{"formula": "trigonal Mg7PtGe2", "sg": "P3m1", "xc": "r2SCAN", "intraband plasma frequency [eV]": 3.56, "Fermi velocity v_F (rms) [×10⁵ m/s]": 6.79, "ρλ [×10⁻¹⁶ Ω m²]": 27.4, "smallest principal plasma frequency [eV]": 3.28, "max. plasma freq. [eV]": 3.70, "ρλ along the most favorable axis [×10⁻¹⁶ Ω m²]": 25.6}
{"formula": "cubic Pt6Al2B", "sg": "Fm-3m", "xc": "r2SCAN", "intraband plasma frequency [eV]": 3.52, "Fermi velocity v_F (rms) [×10⁵ m/s]": 3.71, "ρλ [×10⁻¹⁶ Ω m²]": 18.2}
{"formula": "LaPd12Bi3", "sg": "P4/mmm", "xc": "r2SCAN", "intraband plasma frequency [eV]": 2.63, "Fermi velocity v_F (rms) [×10⁵ m/s]": 3.26, "ρλ [×10⁻¹⁶ Ω m²]": 25.1, "smallest principal plasma frequency [eV]": 1.35, "max. plasma freq. [eV]": 3.08, "ρλ along the most favorable axis [×10⁻¹⁶ Ω m²]": 18.6}
{"formula": "MnFeZnGa", "sg": "I-4m2", "xc": "r2SCAN", "intraband plasma frequency [eV]": 5.68, "Fermi velocity v_F (rms) [×10⁵ m/s]": 6.75, "ρλ [×10⁻¹⁶ Ω m²]": 13.0, "smallest principal plasma frequency [eV]": 5.30, "max. plasma freq. [eV]": 6.37, "ρλ along the most favorable axis [×10⁻¹⁶ Ω m²]": 12.1}
{"formula": "orthorhombic YCoGe3", "sg": "Cmmm", "xc": "r2SCAN", "intraband plasma frequency [eV]": 3.68, "Fermi velocity v_F (rms) [×10⁵ m/s]": 4.27, "ρλ [×10⁻¹⁶ Ω m²]": 16.4, "smallest principal plasma frequency [eV]": 2.86, "max. plasma freq. [eV]": 4.04, "ρλ along the most favorable axis [×10⁻¹⁶ Ω m²]": 13.7}
{"formula": "cubic Sc2NiAu", "sg": "Fm-3m", "xc": "r2SCAN", "intraband plasma frequency [eV]": 6.14, "Fermi velocity v_F (rms) [×10⁵ m/s]": 6.03, "ρλ [×10⁻¹⁶ Ω m²]": 8.18}
{"formula": "monoclinic Sr3Ag2Ga4", "sg": "C2/m", "xc": "r2SCAN", "intraband plasma frequency [eV]": 3.57, "Fermi velocity v_F (rms) [×10⁵ m/s]": 5.10, "ρλ [×10⁻¹⁶ Ω m²]": 21.7, "smallest principal plasma frequency [eV]": 2.59, "max. plasma freq. [eV]": 4.27, "ρλ along the most favorable axis [×10⁻¹⁶ Ω m²]": 15.6}
{"formula": "cubic TlCrBr3", "sg": "Pm-3m", "xc": "r2SCAN+U+rVV10", "intraband plasma frequency [eV]": 2.47, "Fermi velocity v_F (rms) [×10⁵ m/s]": 6.44, "ρλ [×10⁻¹⁶ Ω m²]": 53.2, "transport spin polarization [%]": 100}
{"formula": "tetragonal Pd2AgZn2", "sg": "P4/mbm", "xc": "r2SCAN", "intraband plasma frequency [eV]": 6.35, "Fermi velocity v_F (rms) [×10⁵ m/s]": 9.50, "ρλ [×10⁻¹⁶ Ω m²]": 12.2, "smallest principal plasma frequency [eV]": 6.34, "max. plasma freq. [eV]": 6.36, "ρλ along the most favorable axis [×10⁻¹⁶ Ω m²]": 11.3}
{"formula": "SrAu", "sg": "Pnma", "xc": "r2SCAN", "intraband plasma frequency [eV]": 3.53, "Fermi velocity v_F (rms) [×10⁵ m/s]": 5.34, "ρλ [×10⁻¹⁶ Ω m²]": 22.4, "smallest principal plasma frequency [eV]": 3.07, "max. plasma freq. [eV]": 3.88, "ρλ along the most favorable axis [×10⁻¹⁶ Ω m²]": 18.5}
{"formula": "tetragonal BaRhN", "sg": "P4_2/mmc", "xc": "r2SCAN", "intraband plasma frequency [eV]": 4.74, "Fermi velocity v_F (rms) [×10⁵ m/s]": 7.23, "ρλ [×10⁻¹⁶ Ω m²]": 16.2, "smallest principal plasma frequency [eV]": 0.69, "max. plasma freq. [eV]": 5.79, "ρλ along the most favorable axis [×10⁻¹⁶ Ω m²]": 10.9}
{"formula": "cubic Pd6Ga2B", "sg": "Fm-3m", "xc": "r2SCAN", "intraband plasma frequency [eV]": 4.09, "Fermi velocity v_F (rms) [×10⁵ m/s]": 4.62, "ρλ [×10⁻¹⁶ Ω m²]": 15.4}
{"formula": "monoclinic Ca8RhSn2", "sg": "C2/m", "xc": "r2SCAN", "intraband plasma frequency [eV]": 1.76, "Fermi velocity v_F (rms) [×10⁵ m/s]": 2.73, "ρλ [×10⁻¹⁶ Ω m²]": 49.6, "smallest principal plasma frequency [eV]": 1.19, "max. plasma freq. [eV]": 2.18, "ρλ along the most favorable axis [×10⁻¹⁶ Ω m²]": 38.2}
{"formula": "tetragonal Ca4ScSe5", "sg": "I4/mmm", "xc": "r2SCAN+rVV10", "intraband plasma frequency [eV]": 2.20, "Fermi velocity v_F (rms) [×10⁵ m/s]": 4.57, "ρλ [×10⁻¹⁶ Ω m²]": 48.4, "smallest principal plasma frequency [eV]": 0.78, "max. plasma freq. [eV]": 2.63, "ρλ along the most favorable axis [×10⁻¹⁶ Ω m²]": 34.2}
{"formula": "monoclinic Ag2Au8Al", "sg": "C2/m", "xc": "r2SCAN", "intraband plasma frequency [eV]": 6.98, "Fermi velocity v_F (rms) [×10⁵ m/s]": 11.1, "ρλ [×10⁻¹⁶ Ω m²]": 11.7, "smallest principal plasma frequency [eV]": 6.38, "max. plasma freq. [eV]": 7.34, "ρλ along the most favorable axis [×10⁻¹⁶ Ω m²]": 10.7}
{"formula": "monoclinic Hf2FeP", "sg": "P2_1/m", "xc": "r2SCAN", "intraband plasma frequency [eV]": 2.53, "Fermi velocity v_F (rms) [×10⁵ m/s]": 3.27, "ρλ [×10⁻¹⁶ Ω m²]": 26.5, "smallest principal plasma frequency [eV]": 1.80, "max. plasma freq. [eV]": 2.88, "ρλ along the most favorable axis [×10⁻¹⁶ Ω m²]": 19.4}
{"formula": "orthorhombic CaLaRh2In4", "sg": "Amm2", "xc": "r2SCAN", "intraband plasma frequency [eV]": 3.79, "Fermi velocity v_F (rms) [×10⁵ m/s]": 5.54, "ρλ [×10⁻¹⁶ Ω m²]": 19.7, "smallest principal plasma frequency [eV]": 3.45, "max. plasma freq. [eV]": 4.18, "ρλ along the most favorable axis [×10⁻¹⁶ Ω m²]": 15.8}
{"formula": "cubic Ti6IrSn", "sg": "Pm-3", "xc": "r2SCAN", "intraband plasma frequency [eV]": 2.17, "Fermi velocity v_F (rms) [×10⁵ m/s]": 1.76, "ρλ [×10⁻¹⁶ Ω m²]": 19.8}
{"formula": "tetragonal CaIrZnGe2", "sg": "I-4m2", "xc": "r2SCAN", "intraband plasma frequency [eV]": 4.24, "Fermi velocity v_F (rms) [×10⁵ m/s]": 5.03, "ρλ [×10⁻¹⁶ Ω m²]": 14.7, "smallest principal plasma frequency [eV]": 3.71, "max. plasma freq. [eV]": 4.48, "ρλ along the most favorable axis [×10⁻¹⁶ Ω m²]": 13.0}
{"formula": "CrNiPt", "sg": "Imm2", "xc": "r2SCAN", "intraband plasma frequency [eV]": 3.67, "Fermi velocity v_F (rms) [×10⁵ m/s]": 2.70, "ρλ [×10⁻¹⁶ Ω m²]": 11.1, "smallest principal plasma frequency [eV]": 3.25, "max. plasma freq. [eV]": 4.34, "ρλ along the most favorable axis [×10⁻¹⁶ Ω m²]": 7.77}
{"formula": "Pd12Cu6Se", "sg": "R-3", "xc": "r2SCAN", "intraband plasma frequency [eV]": 2.44, "Fermi velocity v_F (rms) [×10⁵ m/s]": 1.89, "ρλ [×10⁻¹⁶ Ω m²]": 19.1, "smallest principal plasma frequency [eV]": 2.33, "max. plasma freq. [eV]": 2.64, "ρλ along the most favorable axis [×10⁻¹⁶ Ω m²]": 17.4}
{"formula": "hexagonal CaNi2In9", "sg": "P6/mmm", "xc": "r2SCAN", "intraband plasma frequency [eV]": 4.37, "Fermi velocity v_F (rms) [×10⁵ m/s]": 6.46, "ρλ [×10⁻¹⁶ Ω m²]": 17.9, "smallest principal plasma frequency [eV]": 4.31, "max. plasma freq. [eV]": 4.49, "ρλ along the most favorable axis [×10⁻¹⁶ Ω m²]": 17.1}
{"formula": "monoclinic RhIr2Ga8", "sg": "C2/m", "xc": "r2SCAN", "intraband plasma frequency [eV]": 3.47, "Fermi velocity v_F (rms) [×10⁵ m/s]": 5.75, "ρλ [×10⁻¹⁶ Ω m²]": 24.8, "smallest principal plasma frequency [eV]": 3.02, "max. plasma freq. [eV]": 3.81, "ρλ along the most favorable axis [×10⁻¹⁶ Ω m²]": 20.2}
{"formula": "WMoSi4", "sg": "C2/m", "xc": "r2SCAN", "intraband plasma frequency [eV]": 2.56, "Fermi velocity v_F (rms) [×10⁵ m/s]": 7.12, "ρλ [×10⁻¹⁶ Ω m²]": 53.9, "smallest principal plasma frequency [eV]": 2.41, "max. plasma freq. [eV]": 2.84, "ρλ along the most favorable axis [×10⁻¹⁶ Ω m²]": 46.6}